Calculated properties

[r²SCAN+rVV10] Li₂MgSn₂Te₄ (space group R-3m): unit cell volume (hexagonal axes, 27 atoms) = 749.5 Å³